When the La-Ir-Al compound LaIrAl in P4/nmm is calculated with r2SCAN meta-GGA, the unit-cell volume (Z = 2) is 130.7 Å³. We ran DFT (PBEsol) on the Ca-Hg-Sn compound CaHgSn in P6₃mc and found that its unit-cell volume is 153.0 Å³ and its number of atoms in the cell is 6. We ran r2SCAN+D3(BJ) on C₂₂H₁₂S₂ in P2₁ and found that its unit-cell volume (72 atoms) is 741.3 Å³. When the Ti-Ta-Ru-Al compound TiTaRu₃Al₃ in Pmm2 is calculated with PET-MAD-S 1.6 (machine-learned potential), the unit-cell volume (Z = 1) is 117.7 Å³.